Simulation summary

| crystal | space group | system | functional | computed VBM–CBM gap [eV] | observed |
|---|---|---|---|---|---|
| MgHg3Te4(11-20) surface | #160 | film 11.5 angstroms in thickness | HSE06 | 1.36 | - |
| Rb10MnGa9O20(OH)4 | P1 | - | HSE06 | 1.90 | - |
| Ag5AuTe4 | #12 | - | HSE06 | 0.00 | - |
| Sr3ZnNb2O9 | P-3m1 | - | SCAN+rVV10 | 3.35 | - |
| ScMgZn | P63/mmc | - | r2SCAN | 0.00 | - |
| CaIn2Te4 | #97 | - | r2SCAN | 1.04 | - |
| AgCu2PS4 | #82 | - | r2SCAN | 1.30 | - |
| Cs2Hg3SiTe6 | #15 | - | r2SCAN | 1.22 | - |
| C20H10F8O4 | #2 | - | HSE06 | 3.29 | - |
| Na2PdH6 | #225 | +3% [001] uniaxial strain, lateral dimensions fixed | HSE06 | 3.80 | - |
| Ba3(BO3)2 | #167 | - | G0W0 with spin-orbit coupling | 6.89 | - |
| KAgH2 | #122 | - | HSE06 | 3.19 | - |
| RbNaCd3O4 | #8 | - | DD-r²SCANH with spin-orbit coupling | 2.48 | - |
| Sc6CN2 | C2/m | - | r2SCAN | 0.00 | - |
| Cd5Hg3S8 | #156 | P3m1 configuration, 38% heteroatomic pairs | HSE06 | 1.14 | - |
| Tl2BaTe2 | #166 | - | HSE06 | 1.78 | - |
| Na2InAlSe2S2 | #5 | - | evGW0@PBEsol | 3.77 | - |
| 2H-TaSe2 | P63/mmc | -1.2% uniaxial strain along [1-100] | HSE06+D3(BJ) | 0.00 | unstrained TaSe2 (2H, P63/mmc): band gap = 0 eV (a metal, no gap) |
| Na4LiNi5O10 | #12 | - | r²SCAN+U | 0.56 | - |
| Ga4AsP3 | #215 | - | DD-RSH-CAM with spin-orbit coupling | 1.91 | GaP0.75As0.25 (alloy, F-43m): band gap = 2.12 eV (300 K, indirect, single-crystal epitaxial film, optical measurement) |
| V3W | #63 | - | r2SCAN | 0.00 | - |
| Bi2Te2O7 | #12 | - | GW (G₀W₀@r²SCAN) | 4.14 | - |
| CaGe2VO6 | #15 | - | HSE06 | 1.58 | - |
| KTl2Br4 | #10 | - | HSE06 | 0.60 | - |